First-principles data

1. Pb6S5 (space group No. 12), ε_biax = +2% in the (001) plane: PBEsol (remark: without LO-TO splitting) highest Γ-point phonon frequency 225 cm-1
2. ordered Ge0.25Si0.75C (space group No. 115), under uniaxial strain of +3% in the [001] direction, other dimensions fixed: PBEsol (remark: without LO-TO splitting) highest Γ-point phonon frequency 866 cm-1
3. Tm(SO4)(OH) (space group P21/c): r²SCAN (remark: without LO-TO splitting) highest Γ-point phonon frequency 3754 cm-1
4. TiRu3 (space group P63/mmc), on the lattice of MoRu3: PBEsol (remark: without LO-TO splitting) highest Γ-point phonon frequency 253 cm-1
5. AgCuMgSiTe4 (space group No. 82), in the AgCuCdSiTe4 lattice: r²SCAN (remark: without LO-TO splitting) highest Γ-point phonon frequency 346 cm-1
6. Rb2PdS2 (space group No. 71), -0.5% uniaxial deformation along [100]: PBEsol (remark: without LO-TO splitting) highest Γ-point phonon frequency 320 cm-1
7. holmium hydride oxide (HoHO) (space group No. 216): r²SCAN (remark: without LO-TO splitting) highest Γ-point phonon frequency 1120 cm-1
8. Ru2Ge3 (space group No. 116), (001) in-plane biaxial strain of +3%, no out-of-plane cell relaxation: PBEsol (remark: without LO-TO splitting) highest Γ-point phonon frequency 297 cm-1
9. Si(NH3)2F4·2NH3 (space group Cmce): r2SCAN+rVV10 (remark: without LO-TO splitting) highest Γ-point phonon frequency 3556 cm-1
10. CaSe2 (space group No. 140): r²SCAN (remark: without LO-TO splitting) highest Γ-point phonon frequency 269 cm-1
11. Rh2MnSb (space group I4/mmm): r²SCAN (remark: has imaginary modes; without LO-TO splitting) highest Γ-point phonon frequency 213 cm-1
12. D022 VNi3 (space group No. 139), applied [100]–[001] shear of +2.25%: r²SCAN (remark: without LO-TO splitting) highest Γ-point phonon frequency 279 cm-1
13. CsCaSb (space group No. 129): PBEsol (remark: without LO-TO splitting) highest Γ-point phonon frequency 193 cm-1
14. Au2HgSiSe2Te2 (space group No. 42): PET-MAD-S 1.6 (machine-learned potential) (remark: without LO-TO splitting) highest Γ-point phonon frequency 355 cm-1
15. CrB-type scandium monosilicide: CHGNet 0.3.0 (machine-learned potential) (remark: without LO-TO splitting) highest Γ-point phonon frequency 324 cm-1
16. dilead trioxide (Pb2O3) (space group No. 14), +2% uniaxial deformation along [100]: PBEsol (remark: without LO-TO splitting) highest Γ-point phonon frequency 547 cm-1
17. Co2AgAl (space group No. 156), +1% uniaxial deformation along [1-100]: r²SCAN (remark: without LO-TO splitting) highest Γ-point phonon frequency 327 cm-1
18. Ta3Ir5 (space group No. 38), at a pressure of 3 GPa: r²SCAN (remark: without LO-TO splitting) highest Γ-point phonon frequency 216 cm-1
19. ordered Hg0.5Cd0.5Se0.75Te0.25 (space group No. 6): PBEsol (remark: without LO-TO splitting) highest Γ-point phonon frequency 186 cm-1
20. K2Pt(CN)4 (space group Pccn): r²SCAN (remark: without LO-TO splitting) highest Γ-point phonon frequency 2221 cm-1
21. ZrGaAl2 (space group No. 139), at a pressure of 10 GPa: LDA (remark: without LO-TO splitting) highest Γ-point phonon frequency 341 cm-1
22. ordered Hf0.25Ti0.75S2 (space group No. 12): GFN1-xTB (tight binding) (remark: without LO-TO splitting) highest Γ-point phonon frequency 363 cm-1
23. WMoTe3Se (space group P-6m2): r2SCAN+rVV10 (remark: without LO-TO splitting) highest Γ-point phonon frequency 296 cm-1
24. Li2InGa4 (space group C2/m): PET-MAD-S 1.6 (machine-learned potential) (remark: doubtful: it relaxed to a cell whose proportions differ from the given one's by over 8%; without LO-TO splitting) highest Γ-point phonon frequency 425 cm-1